Formula; Space group; Theory; Optimally tuned α_SR [%]; Spread Ω of the Wannier function used in the optimal tuning [Å²]
Cu3TaTe4; P-43m; an optimally tuned hybrid (PBE-based); 25.8; 3.33